First-principles data

formula; space group; functional; electron-phonon resistivity at 300 K [uOhm cm]
Li3Cu2Zn4; No. 164; DFT (PBEsol); 7
Pd3Bi2S2; No. 199; r2SCAN meta-GGA; 40
Hf3Te2; No. 139; PBEsol with spin–orbit coupling; 64
Ca2MnAlO5; No. 46; DFT (PBEsol); 320
CaLaZn4; No. 216; r2SCAN meta-GGA; 32
Sr2PdAuAs2; No. 187; PBEsol with spin–orbit coupling; 20
CaPdPb; No. 189; PBEsol with spin–orbit coupling; 44
PtPd; No. 194; r2SCAN meta-GGA; 17